Compound, Space group, Method, Band gap Eg neglecting spin-orbit coupling (r2SCAN) [eV]
LaAuSnTe3, #11, DFT-r2SCAN, 0.59
HgSnS, #156, DFT-r2SCAN, 0.50
NaLi2LaAs2, #164, DFT-r2SCAN, 0.96
C24H22Cu2I2N4, P-1, DFT-r2SCAN, 2.17
C11H10Cl2N2, Cc, DFT-r2SCAN, 3.06
CoNbO4, C2/m, DFT-r2SCAN, 1.17
C8H20NiO4P2S4, P21/c, DFT-r2SCAN, 1.66
Ba5H(BO3)3, C2221, DFT-r2SCAN, 4.17
K3TeCl, P21/m, DFT-r2SCAN, 1.95
Cu3ScSe3, #148, DFT-r2SCAN, 1.02
RbNaScF5, C2/c, DFT-r2SCAN, 7.39
LiOH, #129, DFT-r2SCAN, 4.97
C10H14GeN6O4, #15, DFT-r2SCAN, 3.09
CsGaHP3O10, #5, DFT-r2SCAN, 5.70
Li2Hf(BO3)2, P-3, DFT-r2SCAN, 5.72
AlSCl, #29, DFT-r2SCAN, 4.96